DFT results

* Li [Fm-3m]: PBEsol unit cell volume 80.74 Å³, number of atoms in the cell 4, volume per atom 20.19 Å³
* Ba3Lu4O9 [R3]: r2SCAN unit cell volume (hexagonal axes, Z = 3) 775.2 Å³
* Li2MoS4 [No. 227]: PBEsol unit cell volume 1091 Å³, number of formula units Z 8
* Mg2Co3Ga5 [No. 15]: r2SCAN unit cell volume 580.0 Å³, number of formula units Z 4
* Ba3Sr3B2P2O6 [No. 187]: r²SCAN+D3(BJ) unit cell volume 327.7 Å³, number of formula units Z 1, volume per atom 20.48 Å³
* NaLi2TaO4 [No. 121]: r2SCAN unit cell volume 190.1 Å³, number of formula units Z 2, volume per atom 11.88 Å³
* In5Ni [No. 123]: r2SCAN unit cell volume (Z = 1) 135.3 Å³
* Y5Rh2Ge [No. 140]: r2SCAN unit cell volume 769.6 Å³, number of atoms in the cell 32
* Pb2In2STe4 [No. 164]: rVV10 unit cell volume 289.8 Å³, number of formula units Z 1
* Mg2La2Cu2Si3Ge [No. 5]: PBEsol unit cell volume 375.7 Å³, number of formula units Z 2
* Lu8AsPS4 [No. 38]: r2SCAN unit cell volume 594.9 Å³, number of atoms in the cell 28, volume per atom 21.25 Å³
* β-GaO(OH) [Pmn21]: r2SCAN unit cell volume 63.28 Å³, number of formula units Z 2, volume per atom 7.910 Å³
* Ra2YMoO6 [Fm-3m]: r²SCAN-L unit cell volume 610.3 Å³, number of atoms in the cell 40
* ordered Hf0.5Zr0.5O2 [No. 88]: SevenNet-0 (machine-learned potential) unit cell volume (24 atoms) 276.6 Å³
* CsInTe [No. 63]: PET-OMat-S (machine-learned potential) unit cell volume (Z = 4) 534.0 Å³
* Sn3Si [R3m]: GFN1-xTB (tight binding) unit cell volume (hexagonal axes) 368.1 Å³, number of formula units Z 3